First-principles data

HfSc2Pt2Ag3 in Amm2, at 5 GPa | r²SCAN | longest Hf bond length in the first coordination shell: 2.695 Å | relative volume variation: -3.845 %